First-principles data

When hydrogen at an interfacial interstitial position in the NiSi(010)/Si(001) contact (1.69×10¹⁴ cm⁻²) is calculated with r²SCAN (remark: another sort of site lies lower; an idealized interface; this method failed its lab check), the electron barrier is 0.39 eV and the hole barrier is 0.39 eV.
We ran r²SCAN on B substituting for Ge at the Y3Ge5(0001)/Ge(111) interface (1.2×10¹⁴ cm⁻²) (remark: the Fermi level reaches a band edge; an idealized interface; this method failed its lab check) and found that its electron barrier is 0.30 eV and its hole barrier is 0.06 eV.
We ran r²SCAN with HSE06 band edges on 4H-SiC(000-1) with a RhPb2 overlayer (remark: this method failed its lab check) and found that its electron barrier is 1.56 eV and its hole barrier is 1.57 eV.
We ran r²SCAN+rVV10 with HSE06 band edges on the Im-3m V(100)/P63/mmc MgMoN2(10-10) interface, coincidence cell 4 (remark: this method failed a lab check: a barrier's change between two metals on one substrate) and found that its electron barrier is 1.30 eV and its hole barrier is -0.0165 eV.
We ran r²SCAN+rVV10 with HSE06 band edges on P-6m2 MoP(10-11) on P63/mmc LaSeF(10-10) (remark: this method failed a lab check: a barrier's change between two metals on one substrate) and found that its electron barrier is 0.69 eV and its hole barrier is 1.75 eV.
We ran r²SCAN+rVV10 with HSE06 band edges on the P4/mmm MnAl(001)/F-43m InP(100) interface (remark: this method failed a lab check: a barrier's change between two metals on one substrate) and found that its electron barrier is 0.35 eV and its hole barrier is 1.03 eV.
We ran r²SCAN with HSE06 band edges on Ge(110) with a PdCu overlayer (remark: this method failed its lab check) and found that its electron barrier is 0.65 eV and its hole barrier is 0.00 eV.
We ran r²SCAN with HSE06 band edges on PdIn on β-Ga2O3(001) (remark: this method failed its lab check) and found that its electron barrier is 0.90 eV and its hole barrier is 3.29 eV.
When the Pm-3m ThTe(110)/Pnma LaYO3(110) interface is calculated with r²SCAN+rVV10 with HSE06 band edges (remark: this method failed a lab check: a barrier's change between two metals on one substrate), the electron barrier is 1.75 eV and the hole barrier is 4.60 eV.
When AlGaN2(0001) with a CoGa overlayer is calculated with r²SCAN with HSE06 band edges (remark: this method failed its lab check), the electron barrier is 2.11 eV and the hole barrier is 2.08 eV.
We ran r²SCAN+rVV10 with HSE06 band edges on the NiTe2–single-layer GaSe interface (remark: this method failed a lab check: a barrier's change between two contacts, against spectra) and found that its electron barrier is 1.168 eV and its hole barrier is 1.82 eV.
When the P63/mcm Sc5Si3(10-10)/R-3m AgScO2(0001) interface is calculated with r²SCAN+rVV10 with HSE06 band edges (remark: this method failed a lab check: a barrier's change between two metals on one substrate), the electron barrier is 1.08 eV and the hole barrier is 2.44 eV.